Q: What does Boltzmann equation in r²SCAN give for Ba3Zr2O7 [I4/mmm]?
A: The proportion of the phonon thermal conductivity due to interband tunnelling at 300 K in r2SCAN is 14.1 %, the lattice thermal conductivity anisotropy ratio κ_max/κ_min at 300 K (BTE, r2SCAN) is 1.89, the minimum over directions of the lattice thermal conductivity κ_l at 300 K from r2SCAN Boltzmann transport is 1.97 W m⁻¹ K⁻¹, the average frequency-normalised phonon broadening at 300 K at the r2SCAN level is 4.4 % and the Tr(κ_L)/3 at 300 K from DFT (r2SCAN) and the Boltzmann transport equation is 3.13 W m⁻¹ K⁻¹.

Q: What does Boltzmann equation in r²SCAN give for MgAl10O16 [#160]?
A: The proportion of the phonon thermal conductivity due to interband tunnelling at 300 K in r2SCAN is 6.02 %, the lattice thermal conductivity anisotropy ratio κ_max/κ_min at 300 K (BTE, r2SCAN) is 1.03, the minimum over directions of the lattice thermal conductivity κ_l at 300 K from r2SCAN Boltzmann transport is 25.18 W m⁻¹ K⁻¹, the average frequency-normalised phonon broadening at 300 K at the r2SCAN level is 0.8 % and the Tr(κ_L)/3 at 300 K from DFT (r2SCAN) and the Boltzmann transport equation is 25.75 W m⁻¹ K⁻¹.